Within hybrid DFT (HSE06), orthorhombic Hf3 Ir6 Mg2 Mn1 (Immm) is found to have an E_form of -0.96 eV atom⁻¹.

Ag2S3 (Fdd2) was studied in hybrid DFT (HSE06) (remark: doubtful: it includes the strain energy of another functional's geometry), where its E_form equals 0.00 eV atom⁻¹.

Within DFT (r2SCAN), tetragonal Co1 Fe1 Ga2 (I4/mmm) is found to have an E_form of -0.09 eV atom⁻¹.

TiNb2WN4 (P3m1) was studied in rev-vdW-DF2, where its E_form equals -1.24 eV atom⁻¹.

Within DFT (r2SCAN), orthorhombic Mg1 S4 Sc1 V1 (Imma) is found to have an E_form of -1.67 eV atom⁻¹.

tetragonal Pd2 Sc3 (P4/mmm) was studied in DFT-PBEsol, where its E_form equals -0.69 eV atom⁻¹.

orthorhombic Ag2 Ge1 In1 Se4 (Pmn21) was studied in r2SCAN+rVV10, where its E_form equals -0.28 eV atom⁻¹.

Within optB88-vdW, tetragonal Pd1 Pt1 Zn1 Zr1 (I-4m2) is found to have an E_form of -0.81 eV atom⁻¹.